DFT results

When TiIr2Sn2 (P-3m1) is calculated with r2SCAN, the unit cell volume (Z = 1) is 92.60 Å³.
We ran PET-OMAD-S (machine-learned potential) on PbSn (Pmna) and found that its unit cell volume (Z = 4) is 303.5 Å³ and its volume per atom is 37.94 Å³.
When Y2ScIr (P2_1/c) is calculated with r2SCAN, the unit cell volume is 406.2 Å³, the number of formula units Z is 4 and the volume per atom is 25.39 Å³.
When TiTc2Sb (Fm-3m) is calculated with PBEsol, the unit cell volume is 246.1 Å³ and the number of formula units Z is 4.